Crystal & Space group & Theory & Unit cell volume (104 atoms) [Å³] & Volume per atom [Å³] \\
\hline
S₁₁Se₆W₉ & C2/m, No. 12 & r²SCAN+rVV10 & 2021 & 19.43 \\